First-principles data

- IrSiS (space group P21/c), self-trapped electron: r²SCAN (remark: no self-trapped carrier was found) self-trapping energy E_ST 0.00 eV
- Be2GeSiP4 (space group I-4, No. 82), electron self-trapping: r²SCAN (remark: no self-trapped carrier was found) self-trapping energy E_ST 0.00 eV
- AlCd2AgTe4 (space group I-42m, No. 121), electron self-trapping: r2SCAN+rVV10 (remark: no self-trapped carrier was found) self-trapping energy E_ST 0.00 eV
- Na2SiO2(OH)2·4H2O (space group P-1, No. 2), self-trapped hole polaron: r2SCAN+rVV10 self-trapping energy E_ST 1.41 eV, energy level above the valence band maximum 4.00 eV, lattice distortion energy 2.55 eV